First-principles data

| Compound | Symmetry | Theory | Result | expt. |
|---|---|---|---|---|
| Pt13As2S24 | C2/m | DFT (r2SCAN) | shear modulus 27 GPa; Young's modulus 69 GPa | - |
| FeNb2O3 | P4/mmm, #123 | DFT (r2SCAN) | shear modulus 129 GPa; Young's modulus 328 GPa | - |
| HfZn15Sn16Sb16P16 | P1, #1 | r²SCAN+rVV10 | shear modulus 31 GPa; Young's modulus 79 GPa | - |
| Hf3PdZn2 | P4mm | DFT (r2SCAN) | shear modulus 59.7 GPa; Young's modulus 155 GPa; Poisson ratio 0.30; density 11.9 g/cm³; hydrostatic bulk modulus 132 GPa; universal anisotropy index 1.1 | - |
| AgScCr2O8 | I-4m2 | DFT (r2SCAN) | shear modulus 31.8 GPa; Young's modulus 87.1 GPa; Poisson ratio 0.37; density 4.32 g/cm³; hydrostatic bulk modulus 109 GPa; universal anisotropy index 2.0 | - |
| NaNi(SO4)F | C2/c, #15 | r²SCAN+U | shear modulus 35 GPa; Young's modulus 92 GPa | - |
| CoNi8 | I4/mmm | DFT (r2SCAN) | shear modulus 111 GPa; Young's modulus 285 GPa | - |
| CoPt4 | I4/m, #87 | DFT (r2SCAN) | shear modulus 90.6 GPa; Young's modulus 242 GPa; Poisson ratio 0.33; density 19 g/cm³; hydrostatic bulk modulus 242 GPa; universal anisotropy index 0.38 | - |
| MgCdS2 | I-42d, #122 | DFT (r2SCAN) | shear modulus 19 GPa; Young's modulus 52 GPa | - |
| In2Ga4O9 | P-3c1, #165 | DFT (r2SCAN) | shear modulus 84 GPa; Young's modulus 223 GPa | - |
| Ca5Cd3O8 | R-3m | r²SCAN+rVV10 | shear modulus 67 GPa; Young's modulus 171 GPa | - |
| Ni4CuSb | C2/m, #12 | DFT (r2SCAN) | shear modulus 63.3 GPa; Young's modulus 171 GPa; Poisson ratio 0.35; density 9.65 g/cm³; hydrostatic bulk modulus 187 GPa; universal anisotropy index 0.79 | - |
| C7H2AgI3O2 | P21/c | r²SCAN+rVV10 | shear modulus 8.5 GPa; Young's modulus 21.6 GPa; Poisson ratio 0.27; density 3.89 g/cm³; hydrostatic bulk modulus 13.9 GPa; universal anisotropy index 3.2 | - |
| V2Mo3Cr2 | C2/m, #12 | DFT (r2SCAN) | shear modulus 110 GPa; Young's modulus 273 GPa; Poisson ratio 0.24; density 8.28 g/cm³; hydrostatic bulk modulus 172 GPa; universal anisotropy index 0.26 | - |
| Mg(HSeO3)2 | P21/c | DFT (r2SCAN) | shear modulus 27.6 GPa; Young's modulus 68.0 GPa; Poisson ratio 0.23; density 3.51 g/cm³; hydrostatic bulk modulus 41.6 GPa; universal anisotropy index 1.4 | - |
| ZrNF | R-3m, #166 | DFT (r2SCAN) | shear modulus 73.0 GPa; Young's modulus 193 GPa; Poisson ratio 0.33; density 5.83 g/cm³; hydrostatic bulk modulus 182 GPa; universal anisotropy index 2.4 | - |
| Ba2NiPtO6 | Fm-3m, #225 | r²SCAN+U | shear modulus 71.0 GPa; Young's modulus 182 GPa; Poisson ratio 0.28; density 7.90 g/cm³; hydrostatic bulk modulus 140 GPa; universal anisotropy index 0.13 | - |
| Fe3GaGe2 | P6/mmm, #191 | DFT (r2SCAN) | shear modulus 77.7 GPa; Young's modulus 194 GPa; Poisson ratio 0.25; density 7.29 g/cm³; hydrostatic bulk modulus 128 GPa; universal anisotropy index 0.41 | - |
| PrOs2Si2 | I4/mmm, #139 | DFT (r2SCAN) | shear modulus 93.6 GPa; Young's modulus 233 GPa; Poisson ratio 0.24; density 10.9 g/cm³; hydrostatic bulk modulus 149 GPa; universal anisotropy index 0.21 | - |
| CaGe2O5 | P-1, #2 | DFT (r2SCAN) | shear modulus 64.9 GPa; Young's modulus 168 GPa; Poisson ratio 0.29; density 4.85 g/cm³; hydrostatic bulk modulus 124 GPa; universal anisotropy index 2.4 | CaGe2O5 (phase not stated): density = 4.86 g/cm³ |
| CaNi12 | I4/mmm | DFT (r2SCAN) | shear modulus 78.7 GPa; Young's modulus 203 GPa; Poisson ratio 0.29; density 8.00 g/cm³; hydrostatic bulk modulus 163 GPa; universal anisotropy index 0.28 | - |
| Ba2MgCu3As4 | P-4m2, #115 | DFT (r2SCAN) | shear modulus 38.3 GPa; Young's modulus 96.5 GPa; Poisson ratio 0.26; density 6.25 g/cm³; hydrostatic bulk modulus 66.7 GPa; universal anisotropy index 0.40 | - |
| Ti8BiSb2 | C2/m, #12 | DFT (r2SCAN) | shear modulus 46.0 GPa; Young's modulus 120 GPa; Poisson ratio 0.30; density 6.68 g/cm³; hydrostatic bulk modulus 100 GPa; universal anisotropy index 1.9 | - |
| Sc5Co4Zn | P4/mmm, #123 | DFT (r2SCAN) | shear modulus 60.4 GPa; Young's modulus 149 GPa; Poisson ratio 0.23; density 5.40 g/cm³; hydrostatic bulk modulus 93.6 GPa; universal anisotropy index 0.00 | - |
| CsPt2Ge | P6_3/mmc, #194 | DFT (r2SCAN) | shear modulus 12 GPa; Young's modulus 34 GPa | - |
| NaWS3 | P-1, #2 | r²SCAN+rVV10 | shear modulus 14 GPa; Young's modulus 37 GPa | - |
| Zn3MnS4 | P3m1, #156 | r²SCAN+rVV10 | shear modulus 29 GPa; Young's modulus 77 GPa | - |
| Mg3HfZn4 | I4/mmm, #139 | DFT (r2SCAN) | shear modulus 37.1 GPa; Young's modulus 94.6 GPa; Poisson ratio 0.27; density 6.15 g/cm³; hydrostatic bulk modulus 69.5 GPa; universal anisotropy index 2.8 | - |
| MgZrIn | Amm2 | DFT (r2SCAN) | shear modulus 52.0 GPa; Young's modulus 128 GPa; Poisson ratio 0.23; density 5.85 g/cm³; hydrostatic bulk modulus 77.6 GPa; universal anisotropy index 0.57 | - |
| CoFe3Sb2(PO4)6 | R3 | r²SCAN+U | shear modulus 29.7 GPa; Young's modulus 75.7 GPa; Poisson ratio 0.27; density 3.66 g/cm³; hydrostatic bulk modulus 54.5 GPa; universal anisotropy index 3.1 | - |
| CaZnMnF6 | P-31c, #163 | r²SCAN+U | shear modulus 32.3 GPa; Young's modulus 86.1 GPa; Poisson ratio 0.33; density 3.89 g/cm³; hydrostatic bulk modulus 80.5 GPa; universal anisotropy index 0.94 | - |
| BaSiTeO6 | P-31c | DFT (r2SCAN) | shear modulus 56.4 GPa; Young's modulus 146 GPa; Poisson ratio 0.29; density 5.14 g/cm³; hydrostatic bulk modulus 110 GPa; universal anisotropy index 1.4 | - |